Calculated properties

r²SCAN gives BaIn2Rh (Cmcm) a stiffness coefficient c11 of 94.4 GPa, a stiffness coefficient c12 of 28.5 GPa, a stiffness coefficient c13 of 67.3 GPa, a stiffness coefficient c22 of 46.3 GPa, a stiffness coefficient c23 of 28.6 GPa and a stiffness coefficient c33 of 88.2 GPa.
r²SCAN gives PS2SbY4 (P2/m) a stiffness coefficient c46 of 21.7 GPa.
r²SCAN+rVV10 gives GeLa6P2Te3 (C2/m) a stiffness coefficient c46 of -10.1 GPa.
r²SCAN gives Ba3In2TeO9 (Immm) a stiffness coefficient c44 of 78.1 GPa, a stiffness coefficient c55 of 72.1 GPa and a stiffness coefficient c66 of 75.1 GPa.
r²SCAN+rVV10 predicts that Sr2Te4Zr (Pbam) has a stiffness coefficient c11 of 62.5 GPa, a stiffness coefficient c12 of 32.1 GPa, a stiffness coefficient c13 of 25.2 GPa, a stiffness coefficient c22 of 47.4 GPa, a stiffness coefficient c23 of 27.6 GPa and a stiffness coefficient c33 of 64.6 GPa.
r²SCAN gives LaMoO4F (C2/m) a stiffness coefficient c46 of -0.1 GPa.
r²SCAN gives O4SbY (I41/a) a stiffness coefficient c16 of 44.7 GPa.
r²SCAN gives Fe3MnNb2 (R-3m) a stiffness coefficient c11 of 306 GPa, a stiffness coefficient c12 of 105 GPa, a stiffness coefficient c13 of 84.3 GPa, a stiffness coefficient c33 of 293 GPa, a stiffness coefficient c44 of 80.8 GPa and a stiffness coefficient c14 of 9.5 GPa.
r²SCAN predicts that MoTi2V2 (C2/m) has a stiffness coefficient c44 of 20.7 GPa, a stiffness coefficient c55 of 49.2 GPa, a stiffness coefficient c66 of 45.4 GPa and a stiffness coefficient c35 of 15.8 GPa.
r²SCAN+U gives ClCsK2Mn3O14P4 (P2/c) a stiffness coefficient c44 of 21.6 GPa, a stiffness coefficient c55 of 25.1 GPa, a stiffness coefficient c66 of 26.4 GPa, a stiffness coefficient c15 of 1.8 GPa, a stiffness coefficient c25 of -4.1 GPa and a stiffness coefficient c35 of -3.3 GPa.
r²SCAN predicts that CaO4Pt2 (P42/mmc) has a stiffness coefficient c11 of 132 GPa, a stiffness coefficient c12 of 37.2 GPa, a stiffness coefficient c13 of 60.4 GPa, a stiffness coefficient c33 of 344 GPa, a stiffness coefficient c44 of 41.2 GPa and a stiffness coefficient c66 of 21.6 GPa.
r²SCAN predicts that YScO3 (Ibca) has a stiffness coefficient c44 of 78.7 GPa, a stiffness coefficient c55 of 79.1 GPa and a stiffness coefficient c66 of 82.5 GPa.
r²SCAN+rVV10 gives C4H10O (P1) a stiffness coefficient c45 of 0.7 GPa, a stiffness coefficient c46 of -1.7 GPa and a stiffness coefficient c56 of -4.2 GPa.
r²SCAN gives Pd3Sc2Sn2 (R3m) a stiffness coefficient c11 of 177 GPa, a stiffness coefficient c12 of 103 GPa, a stiffness coefficient c13 of 79.1 GPa, a stiffness coefficient c33 of 182 GPa, a stiffness coefficient c44 of 36.5 GPa and a stiffness coefficient c14 of -16.3 GPa.
r²SCAN+rVV10 gives BrO2U (Cmcm) a stiffness coefficient c11 of 378 GPa, a stiffness coefficient c12 of 8.1 GPa, a stiffness coefficient c13 of 18.4 GPa, a stiffness coefficient c22 of 32.8 GPa, a stiffness coefficient c23 of 20.8 GPa and a stiffness coefficient c33 of 146 GPa.
r²SCAN predicts that Bi3O14Ta3Zn2 (R-3m) has a stiffness coefficient c11 of 298 GPa, a stiffness coefficient c12 of 117 GPa, a stiffness coefficient c13 of 118 GPa, a stiffness coefficient c33 of 241 GPa, a stiffness coefficient c44 of 76.0 GPa and a stiffness coefficient c14 of -6.2 GPa.
r²SCAN gives AgFeGa (P4/nmm) a stiffness coefficient c11 of 166 GPa, a stiffness coefficient c12 of 98.9 GPa, a stiffness coefficient c13 of 99.1 GPa, a stiffness coefficient c33 of 142 GPa, a stiffness coefficient c44 of 56.0 GPa and a stiffness coefficient c66 of 79.4 GPa.
r²SCAN predicts that IrLa2Mg4Pt (Amm2) has a stiffness coefficient c11 of 87.0 GPa, a stiffness coefficient c12 of 59.5 GPa, a stiffness coefficient c13 of 34.9 GPa, a stiffness coefficient c22 of 95.2 GPa, a stiffness coefficient c23 of 54.7 GPa and a stiffness coefficient c33 of 105 GPa.
r²SCAN gives Fe3Ir8 (C2/m) a stiffness coefficient c11 of 529 GPa, a stiffness coefficient c12 of 222 GPa, a stiffness coefficient c13 of 161 GPa, a stiffness coefficient c22 of 443 GPa, a stiffness coefficient c23 of 240 GPa and a stiffness coefficient c33 of 506 GPa.
r²SCAN gives LaYCu4 (Immm) a stiffness coefficient c11 of 122 GPa, a stiffness coefficient c12 of 89.9 GPa, a stiffness coefficient c13 of 57.2 GPa, a stiffness coefficient c22 of 123 GPa, a stiffness coefficient c23 of 55.4 GPa and a stiffness coefficient c33 of 90.7 GPa.
r²SCAN predicts that MgSe4V2 (C2/m) has a stiffness coefficient c11 of 109 GPa, a stiffness coefficient c12 of 30.1 GPa, a stiffness coefficient c13 of 35.4 GPa, a stiffness coefficient c22 of 136 GPa, a stiffness coefficient c23 of 42.8 GPa and a stiffness coefficient c33 of 121 GPa.
r²SCAN predicts that AgGaY (Imm2) has a stiffness coefficient c44 of 43.4 GPa, a stiffness coefficient c55 of 57.5 GPa and a stiffness coefficient c66 of 39.4 GPa.
r²SCAN+rVV10 gives AuCuSe4Sn2 (Fmm2) a stiffness coefficient c11 of 90.0 GPa, a stiffness coefficient c12 of 39.3 GPa, a stiffness coefficient c13 of 26.3 GPa, a stiffness coefficient c22 of 98.7 GPa, a stiffness coefficient c23 of 36.4 GPa and a stiffness coefficient c33 of 26.5 GPa.
r²SCAN predicts that LaPdGe2 (Cmcm) has a stiffness coefficient c44 of 49.5 GPa, a stiffness coefficient c55 of 36.3 GPa and a stiffness coefficient c66 of 50.3 GPa.